Computed values

cubic Mg6SiO8 (space group Fm-3m) | DFT-r2SCAN | CBM effective mass: 0.40 m_0
Al7P4Sb3 (space group R3), -1% biaxial strain in the (11-20) plane | DFT-HSE06 (remark: doubtful) | CBM effective mass: 0.31 m_0
BeAg2GeTe3S (space group P1) | rMGGAC | CBM effective mass: 0.37 m_0
rhombohedral strontium cerium nitride SrCeN2 (space group R-3m) | DFT-r2SCAN | CBM effective mass: 7.90 m_0
tetragonal cesium lanthanum tin oxide CsLaSn2O6 (space group P4/mmm) | DFT-r2SCAN | CBM effective mass: 0.21 m_0
hexagonal cesium chromium selenide CsCr3Se3 (space group P63/m) | DFT-r2SCAN | CBM effective mass: 1.10 m_0
monoclinic GaLi5Ge2O8 (space group P21) | DFT-r2SCAN | CBM effective mass: 0.48 m_0
tetragonal VKBr4Cl2 (space group I-4m2) | DFT-r2SCAN (remark: doubtful) | CBM effective mass: 2.47 m_0
PmBr2F (space group R3m) | r2SCAN+rVV10 | CBM effective mass: 0.93 m_0
monoclinic potassium lithium yttrium chloride KLiY2Cl8 (space group P2/m) | r2SCAN+rVV10 | CBM effective mass: 2.00 m_0
trigonal sodium lithium rhodium hydride Na2LiRhH6 (space group P-3m1) | DFT-r2SCAN | CBM effective mass: 0.58 m_0
HfZr2Se3S3 (space group Cm) | r2SCAN-L (remark: doubtful) | CBM effective mass: 0.64 m_0
tetragonal magnesium cadmium zinc telluride Mg2CdZn2Te5 (space group I-4m2) | DFT-r2SCAN | CBM effective mass: 0.15 m_0
triclinic Bi2Ag2Sr2Se3S3 (space group P-1), 2/2 superlattice | DFT-r2SCAN | CBM effective mass: 0.32 m_0
LaS2 (space group Pnma) | DFT-r2SCAN | CBM effective mass: 0.45 m_0
orthorhombic holmium actinium oxide HoAcO3 (space group Pnma) | DFT-r2SCAN | CBM effective mass: 0.36 m_0